Al2Si2O7 (C2/c)
functional: a learned potential, at 300 K with vibrations, on a structure that the potential relaxed and DFT didn't
volume at room temperature from a machine-learned potential including vibrational effects: 10.47 Å3/atom